DFT results

| compound | method | remark | calculated bandgap energy with band tails included [eV] |
|---|---|---|---|
| a-Al16.9Si11.7Sc6La3O62.3 | HSE06 | a learned potential made the glass | 5.587 |
| a-Al21.1Si12Y2.6Sc1.9O62.4 | HSE06 | a learned potential made the glass | 5.560 |
| a-Si23.9Ta7.6Al3.1O52.9N12.4 | HSE06 | a learned potential made the glass | 3.664 |
| a-Si0.78Sc0.13Ti0.09Ox | HSE06 | a learned potential made the glass | 4.819 |
| a-Al20.6Si14.4La6.2O38.2N20.6 | r2SCAN | a learned potential made the glass | 3.24 |
| a-Si21.1Mg9.4Sc7.2O62.3 | HSE06 | a learned potential made the glass | 5.772 |
| amorphous Si62Sr26Al12 oxide | HSE06 | a learned potential made the glass | 5.363 |
| a-Si16.9Al12.1Mg6Y5.2O47.1N12.5 | HSE06 | a learned potential made the glass | 4.422 |
| a-Si25Sc10.7O60.4N3.9 | HSE06 | a learned potential made the glass | 4.922 |